- Mg2Cd2TeSe3 (C2, #5): r2SCAN+rVV10 cell volume 459.8 Å³, number of formula units Z 2
- BaCaNb2O6 (P4/mmm): DFT-PBE cell volume 134.8 Å³, number of formula units Z 1, volume per atom 13.48 Å³
- PbSbO2I (Cmcm, #63): DFT-PBEsol cell volume (20 atoms) 426.2 Å³
- Pb3BeO4 (P-3, #147): hybrid DFT (HSE06) cell volume (Z = 2) 286.1 Å³
- Y3Sc2Sb3 (P6_3/mcm, #193): r2SCAN+rVV10 cell volume (Z = 2) 405.3 Å³, volume per atom 25.33 Å³
- TiPt3Sb5 (P6_3/mmc, #194): r2SCAN+rVV10 cell volume 394.2 Å³, number of formula units Z 2
- Au3Al (P4/mmm, #123): optPBE-vdW cell volume 70.20 Å³, number of formula units Z 1
- Ag2PbBr4 (C2/m, #12): DFT-PBEsol cell volume (14 atoms) 434.6 Å³
- Hf2TaWN2 (P4mm, #99): PET-OMat-S (machine-learned potential) cell volume (Z = 1) 85.23 Å³, volume per atom 14.20 Å³
- RaB12H12 (P31c): DFT (r2SCAN) cell volume 576.0 Å³, number of formula units Z 2, volume per atom 11.52 Å³
- ZnCoP2O7 (P-1, #2): r2SCAN+U cell volume (Z = 2) 238.0 Å³
- NaHg2AlTe4 (I-42m, #121): r2SCAN+rVV10 cell volume (16 atoms) 545.4 Å³
- BaPtIn5 (P4/mmm, #123): DFT (r2SCAN) cell volume (7 atoms) 184.3 Å³
- CdZn2SSe2 (Imm2, #44): PBE0-1/3 cell volume 283.6 Å³, number of atoms in the cell 12
- TaNbWSi6 (P2, #3): BEEF-vdW cell volume 128.3 Å³, number of formula units Z 1
- Ir4SiGe (Pmn21): DFT (r2SCAN) cell volume 166.3 Å³, number of atoms in the cell 12
- Ti2SnP (R3m, #160): DFT (r2SCAN) cell volume (hexagonal axes) 216.0 Å³, number of atoms in the cell 12
- Na2Ca3Al2F14 (I213): r2SCAN0 cell volume (Z = 4) 1047 Å³
- CuPb2Sn (I4/mcm, #140): DFT (r2SCAN) cell volume 797.8 Å³, number of formula units Z 8
- GeSi3C (C2/m, #12): DFT-PBE cell volume 326.4 Å³, number of atoms in the cell 20
- calcium metavanadate (C2/c, #15): hybrid DFT (HSE06) cell volume 582.9 Å³, number of atoms in the cell 36
- L12 AuCu3 (Pm-3m, #221): DFT-PBEsol cell volume (4 atoms) 51.28 Å³
- 1T-NbS2 (P-3m1): rev-vdW-DF2 cell volume 56.63 Å³, number of formula units Z 1, volume per atom 18.88 Å³
- NbSi3C4 (P3m1, #156): DFT-PBE cell volume (Z = 1) 91.61 Å³, volume per atom 11.45 Å³